Computed values

r2SCAN+rVV10 run on Au(100) on Ag(100), coincidence cell 3 finished: work of separation = 2.81 J m-2, shortest nearest-neighbor distance across the interface = 2.89 Å, contact potential difference = 0.822 eV
r2SCAN+rVV10 run on RbNdSe2(0001) on cubic GeTe(111) finished: work of separation = 0.548 J m-2, shortest nearest-neighbor distance across the interface = 3.51 Å, potential step due to the interface dipole = -2.82 eV
r2SCAN+rVV10 run on Sn(100)/MoO2(010) stack finished: work of separation = 0.65 J m-2, work of adhesion (lesser of the work of separation and twice the metal surface energy) = 0.65 J m-2, contact angle = 85 deg, interfacial distance = 2.21 Å
r2SCAN+rVV10 run on Na(100) on NbGa3(001) finished: work of separation = 1.08 J m-2, shortest nearest-neighbor distance across the interface = 2.88 Å, contact potential difference = -1.96 eV
r2SCAN+rVV10 run on WC(10-11) on PtGe(001) finished: work of separation = 3.08 J m-2, shortest nearest-neighbor distance across the interface = 2.08 Å, contact potential difference = -0.526 eV
r2SCAN+rVV10 run on TaRuSb(100) on Si(100), coincidence cell 2 finished: work of separation = 2.67 J m-2, shortest nearest-neighbor distance across the interface = 2.39 Å, potential step due to the interface dipole = -0.860 eV
r2SCAN+rVV10 run on P-4m2 AlInP2(100) [zincblende (110)] on R-3m LiRhO2(10-14) finished: work of separation = 2.21 J m-2, shortest nearest-neighbor distance across the interface = 1.80 Å, potential step due to the interface dipole = 0.820 eV
r2SCAN+rVV10 run on KBr(100) on CdZnTe2(001) [zincblende (100)], coincidence cell 2 finished: work of separation = 0.310 J m-2, shortest nearest-neighbor distance across the interface = 2.65 Å, potential step due to the interface dipole = -1.14 eV
r2SCAN+rVV10 run on Pd(111) on SnSe(100) (Pnma) (remark: this method failed a lab check: work of separation) finished: work of separation = 1.71 J m-2
r2SCAN+rVV10 run on Ca4Bi2O(001) on cubic GaN(110) finished: work of separation = 1.55 J m-2, shortest nearest-neighbor distance across the interface = 2.32 Å, potential step due to the interface dipole = -0.54 eV
r2SCAN+rVV10 run on YI3(0001) on Cu2WS4(001) finished: work of separation = 0.216 J m-2, shortest nearest-neighbor distance across the interface = 3.74 Å, potential step due to the interface dipole = -0.0818 eV
r2SCAN+rVV10 run on Li2Te(111) on hexagonal CdS(10-10) finished: work of separation = 0.453 J m-2, shortest nearest-neighbor distance across the interface = 2.37 Å, potential step due to the interface dipole = -1.78 eV
r2SCAN+rVV10 run on RbNdSe2(0001) on ZnAs(001) finished: work of separation = 0.234 J m-2, shortest nearest-neighbor distance across the interface = 3.49 Å, potential step due to the interface dipole = -2.20 eV
r2SCAN+rVV10 run on P63/mcm Y5Si3(0001) on Fd-3m YNi2(111) finished: work of separation = 3.24 J m-2, shortest nearest-neighbor distance across the interface = 2.84 Å
r2SCAN+rVV10 run on Pt2Si(112) on Fe2B(101) finished: work of separation = 3.43 J m-2, shortest nearest-neighbor distance across the interface = 2.17 Å, contact potential difference = 1.05 eV
r2SCAN+rVV10 run on NdN(100) on ScF3(100) finished: work of separation = 0.41 J m-2, shortest nearest-neighbor distance across the interface = 2.63 Å, potential step due to the interface dipole = -0.88 eV
r2SCAN+rVV10 run on Cmcm TiSi2(010) on Pnma GeS(001) (remark: this method failed a lab check: work of separation) finished: work of separation = 1.98 J m-2
r2SCAN+rVV10 run on P63/mmc CuS(0001) on Pm-3n Nb3Pt(111) finished: work of separation = 4.21 J m-2, shortest nearest-neighbor distance across the interface = 2.42 Å, contact potential difference = 1.62 eV
r2SCAN+rVV10 run on Cu(111)/TeO2(101) stack (remark: this method failed a lab check: a work of adhesion's change between two substrates) finished: work of separation = 0.78 J m-2, work of adhesion (lesser of the work of separation and twice the metal surface energy) = 0.78 J m-2, contact angle = 125 deg
r2SCAN+rVV10 run on VRh3(110) on AlGaN2(100) [wurtzite (11-20)], coincidence cell 3 (remark: this method failed a lab check: work of separation) finished: work of separation = 2.89 J m-2
r2SCAN+rVV10 run on Pm-3m LaPb3(111) on P63/mmc InGaO3(0001) (remark: this method failed a lab check: work of separation) finished: work of separation = 1.01 J m-2
r2SCAN+rVV10 run on Pnna GeAsSe(001) on P4/mbm KAlF4(001) finished: work of separation = 0.16 J m-2, shortest nearest-neighbor distance across the interface = 3.45 Å, potential step due to the interface dipole = 0.25 eV
r2SCAN+rVV10 run on WC(10-10) on HoNiSb(100) (remark: this method failed a lab check: work of separation) finished: work of separation = 3.03 J m-2
r2SCAN+rVV10 run on F-43m InP(110) on F-43m HoAuSn(110) finished: work of separation = 1.54 J m-2, shortest nearest-neighbor distance across the interface = 2.56 Å, potential step due to the interface dipole = 0.49 eV
r2SCAN+rVV10 run on Sr2Si(010) on rhombohedral Al2O3(0001), coincidence cell 2 finished: work of separation = 2.18 J m-2, shortest nearest-neighbor distance across the interface = 2.34 Å, potential step due to the interface dipole = 1.53 eV
r2SCAN+rVV10 run on Pm-3m Ti3AlC(100) on Pm-3m NiAl(110) finished: work of separation = 3.22 J m-2, shortest nearest-neighbor distance across the interface = 1.92 Å, contact potential difference = -0.487 eV
r2SCAN+rVV10 run on AlSb(110) on Si2CN4(100) finished: work of separation = 0.97 J m-2, shortest nearest-neighbor distance across the interface = 1.85 Å, potential step due to the interface dipole = -1.02 eV
r2SCAN+rVV10 run on Ni3B(010) on Ge4As2Te7(0001) (remark: this method failed a lab check: work of separation) finished: work of separation = 2.79 J m-2
r2SCAN+rVV10 run on TaB2(0001) on LaGaO3(110) (remark: this method failed a lab check: work of separation) finished: work of separation = 2.51 J m-2
r2SCAN+rVV10 run on BeSe(110) on K2Se(110), coincidence cell 2 finished: work of separation = 0.367 J m-2, shortest nearest-neighbor distance across the interface = 2.10 Å, potential step due to the interface dipole = 1.50 eV
r2SCAN+rVV10 run on Pm-3n Mo3Si(110) on Ia-3 Lu2O3(110) (remark: this method failed a lab check: work of separation) finished: work of separation = 2.33 J m-2
r2SCAN+rVV10 run on Cr(110)/ScPO4(100) stack (remark: this method failed a lab check: a work of adhesion's change between two substrates) finished: work of separation = 1.07 J m-2, work of adhesion (lesser of the work of separation and twice the metal surface energy) = 1.07 J m-2, contact angle = 131 deg